Computed values

Formula; Space group; Functional; Result
La5RhGa2; Pbam; r2SCAN; "ε2^inter(3 eV) 9.4; ε2^inter(5 eV) 7.0"
Sr2Rh3; Cmce; r2SCAN; "ε2^inter(0.5 eV) 67; ε2^inter(0.75 eV) 51; ε2^inter(1 eV) 35; ε2^inter(1.25 eV) 24; ε2^inter(1.5 eV) 18; ε2^inter(2 eV) 16"
SrCaMg2Ag4; R-3m; r2SCAN; "ε2^inter(0.5 eV) 51; ε2^inter(0.75 eV) 31; ε2^inter(1 eV) 19; ε2^inter(1.25 eV) 11; ε2^inter(1.5 eV) 7.4; ε2^inter(2 eV) 5.2"
Ti4Zn3; P6/mmm; r2SCAN; "ε2^inter(0.5 eV) 67; ε2^inter(0.75 eV) 50; ε2^inter(1 eV) 30; ε2^inter(1.25 eV) 18; ε2^inter(1.5 eV) 20; ε2^inter(2 eV) 21"
HfVCo; Imma; r2SCAN; "ε2^inter(0.5 eV) 62; ε2^inter(0.75 eV) 46; ε2^inter(1 eV) 45; ε2^inter(1.25 eV) 45; ε2^inter(1.5 eV) 38; ε2^inter(2 eV) 29"
CaHf2Pd9; P4/mmm; r2SCAN; "ε2^inter(0.5 eV) 17; ε2^inter(0.75 eV) 23; ε2^inter(1 eV) 10; ε2^inter(1.25 eV) 5.4; ε2^inter(1.5 eV) 8.9; ε2^inter(2 eV) 29"
Co5PdPt2; I4/mmm; r2SCAN; "ε2^inter(3 eV) 14; ε2^inter(5 eV) 6.5"
Sr3Ga3Al; C2/m; r2SCAN; "ε2^inter(0.5 eV) 46; ε2^inter(0.75 eV) 22; ε2^inter(1 eV) 17; ε2^inter(1.25 eV) 23; ε2^inter(1.5 eV) 20; ε2^inter(2 eV) 17"